## tetragonal Zr-Ti-Ag-In compound ZrTi₂AgIn₂ (I4/mmm)
PET-OMat-S (machine-learned potential) results
volume of the conventional unit cell (24 atoms): 469.8 Å³

## orthorhombic Ru-Co-Ag-Al compound Ru₂CoAgAl₆ (Amm2)
hybrid DFT (HSE06) results
volume of the conventional unit cell: 273.7 Å³
number of formula units Z: 2
volume per atom: 13.69 Å³